r2SCAN+rVV10 run on β-HgS (F-43m) finished: average phonon frequency of the Hg atoms = 54 1/cm, average phonon frequency of the S atoms = 239 1/cm
DFT (r2SCAN) run on WNiP2 (P63/mmc) finished: average phonon frequency of the W atoms = 152 1/cm, average phonon frequency of the Ni atoms = 187 1/cm, average phonon frequency of the P atoms = 348 1/cm
r2SCAN+U run on SrNiO3 (Pm-3m) finished: first moment of the normalized phonon density of states = 247 1/cm, Debye temperature from the mean phonon frequency = 474 K, zero-point energy (ZPE) = 45.9 meV/atom, specific heat c_v at 298 K = 0.560 kJ/(kg K)
r2SCAN+rVV10 run on rhombohedral Se1 Sr2 Te1 (R-3m, No. 166) finished: average phonon frequency of the Sr atoms = 111 1/cm, average phonon frequency of the Te atoms = 95 1/cm, average phonon frequency of the Se atoms = 116 1/cm
DFT (r2SCAN) run on trigonal Ba1 O2 Se2 Sr1 Zn2 (P3m1, No. 156) finished: average phonon frequency of the Ba atoms = 101 1/cm, average phonon frequency of the Sr atoms = 127 1/cm, average phonon frequency of the Zn atoms = 150 1/cm, average phonon frequency of the O atoms = 371 1/cm, average phonon frequency of the Se atoms = 136 1/cm
r2SCAN+rVV10 run on CrSnSe3 (P21/m) finished: average phonon frequency of the Cr atoms = 212 1/cm, average phonon frequency of the Sn atoms = 113 1/cm, average phonon frequency of the Se atoms = 139 1/cm
DFT (r2SCAN) run on WC-type NbN finished: average phonon frequency of the Nb atoms = 276 1/cm, average phonon frequency of the N atoms = 529 1/cm
DFT (r2SCAN) run on La2SiO4(CN2) (P21/c) finished: average phonon frequency of the La atoms = 127 1/cm, average phonon frequency of the Si atoms = 599 1/cm, average phonon frequency of the C atoms = 864 1/cm, average phonon frequency of the O atoms = 453 1/cm, average phonon frequency of the N atoms = 560 1/cm
DFT (r2SCAN) run on Al(SO4)F (C2/c) finished: average phonon frequency of the Al atoms = 424 1/cm, average phonon frequency of the S atoms = 720 1/cm, average phonon frequency of the O atoms = 555 1/cm, average phonon frequency of the F atoms = 374 1/cm
DFT (r2SCAN) run on hexagonal In1 Pt2 Y1 (P63/mmc, No. 194) finished: average phonon frequency of the Y atoms = 140 1/cm, average phonon frequency of the Pt atoms = 90 1/cm, average phonon frequency of the In atoms = 131 1/cm
r2SCAN+U run on monoclinic Mn1 O7 P2 Sr1 (P21/c, No. 14) finished: average phonon frequency of the Sr atoms = 130 1/cm, average phonon frequency of the Mn atoms = 191 1/cm, average phonon frequency of the P atoms = 642 1/cm, average phonon frequency of the O atoms = 509 1/cm
DFT (r2SCAN) run on BaAl4O7 (C2/c) finished: average phonon frequency of the Ba atoms = 100 1/cm, average phonon frequency of the Al atoms = 484 1/cm, average phonon frequency of the O atoms = 483 1/cm
DFT (r2SCAN) run on orthorhombic Au1 P1 (Imma, No. 74) finished: average phonon frequency of the Au atoms = 77 1/cm, average phonon frequency of the P atoms = 361 1/cm
r2SCAN+rVV10 run on monoclinic C6H6ClNO2 (P21/m, No. 11) finished: average phonon frequency of the C atoms = 882 1/cm, average phonon frequency of the H atoms = 1670 1/cm, average phonon frequency of the O atoms = 492 1/cm, average phonon frequency of the N atoms = 811 1/cm, average phonon frequency of the Cl atoms = 131 1/cm
r2SCAN+U run on monoclinic Co1 K2 O2 (P21/c, No. 14) finished: average phonon frequency of the K atoms = 131 1/cm, average phonon frequency of the Co atoms = 201 1/cm, average phonon frequency of the O atoms = 341 1/cm
r2SCAN+U run on NiCoRhO4 (P4122) finished: first moment of the normalized phonon density of states = 353 1/cm, Debye temperature from the mean phonon frequency = 678 K, largest phonon band gap = 16 1/cm, zero-point energy (ZPE) = 65.7 meV/atom, specific heat c_v at 298 K = 0.474 kJ/(kg K)